According to r2SCAN+rVV10, trigonal S1 Te1 Zr1 (P3m1, no. 156) has a unit cell volume (Z = 1) of 80.91 Å³. At the GGA-PBE level, tetragonal Al5 Nb3 (P4/mmm, no. 123) shows a conventional cell volume (Z = 1) of 131.7 Å³ and a volume per atom of 16.46 Å³. According to MACE-MPA-0 (machine-learned potential), LaMn2Ge2 (I4/mmm) has a conventional cell volume (Z = 2) of 186.8 Å³. At the GGA-PBEsol level, CuAu-ordered CuInSe$_{2}$ shows a unit cell volume of 96.34 Å³ and a number of atoms in the cell of 4. According to r2SCAN+D4, trigonal Cu2 Li4 Te3 (P$\bar{3}$m1, no. 164) has a unit cell volume (9 atoms) of 187.1 Å³. According to DFT-LDA, tetragonal Li1 Rh2 Zr1 (P4/mmm, no. 123) has a unit cell volume of 57.20 Å³ and a number of formula units Z of 1. According to PET-OMat-S (machine-learned potential), monoclinic Cd1 S1 Se3 Zn3 (Cm, no. 8) has a unit cell volume (16 atoms) of 386.5 Å³ and a volume per atom of 24.15 Å³. According to r2SCAN+rVV10, rhombohedral Ca2 Ga1 Ru1 (R3m, no. 160) has a cell volume V (hexagonal axes, Z = 3) of 332.5 Å³.